TcMoHf (No. 74), (010) face
functional: r2SCAN meta-GGA
surface energy σ: 2.81 J m⁻²

VO12S3 (No. 2), (010) face, terminated by O over O and O
functional: r²SCAN+rVV10
directionally averaged tensile surface stress: -0.1 N/m

Mn16CaO32 (No. 6)
functional: r²SCAN+U
average volume per atom: 11.1 Å^3/atom

Zn12CuTi3 (No. 123)
functional: r2SCAN meta-GGA
modulus of rigidity: 61.5 GPa
elastic modulus: 156 GPa
ν: 0.27
mass density: 7.24 g/cc
incompressibility K: 113 GPa
universal anisotropy: 0.50

CsKLiInCl6 (P3m1)
functional: PBEsol+D3
calculated band-gap energy: 3.43 eV

Ca5Sr4Ba4 (No. 87)
functional: r2SCAN meta-GGA
d ln M/d ln V: -0.16
incompressibility K: 12.0 GPa

NbLi7O6 (No. 146), under biaxial strain of +2% in the (11-20) plane
functional: MACE-MPA-0 (machine-learned potential)
E_strained − E_unstrained: 4.141 meV/atom
average of the two in-plane principal stresses (tension taken as positive): 3.389 GPa

Li9BiSb2 (Immm), (001) surface, 13.9 Å film
functional: WC
surface electron affinity (EA): 2.71 eV